Formula	Space group	Functional	Remark	Result
Ga(HF2)F2	P21/m	r²SCAN+rVV10	-	net magnetic moment 0.00 μB per formula unit
Al4Gd	Imma	r²SCAN	-	magnetic moment 0.00 μB/formula unit
Bi2O2Te	I4/mmm	r²SCAN	-	total magnetic moment per formula unit 0.00 μB
SnCoPtMn	F-43m	r²SCAN	-	magnetic moment 6.00 μB per formula unit
SnIn2CaN4	Pmn21	r²SCAN	-	total magnetic moment 0.00 μB per formula unit
CoAgF4	Cmmm	GGA-PBEsol	-	net magnetisation per formula unit 0.00 μB
BSe	R-3m	r²SCAN	-	total magnetic moment per formula unit 0.00 μB
Fe3Se4	P63/m	GGA-PBEsol	doubtful; another spin order may be lower	total magnetic moment 4.91 μB per formula unit
MnSn3O8	R-3m	rev-vdW-DF2	another spin order may be lower	magnetic moment per formula unit 3.0 μB
orthorhombic CuGeO3	-	HISS	not the ground state	magnetic moment 1.0 μB per formula unit
In3HfSc5	P63/mcm	r²SCAN	-	net moment 1.55 μB/formula unit
trigonal Mg3As2	-	r²SCANh	-	magnetic moment per formula unit 0.00 μB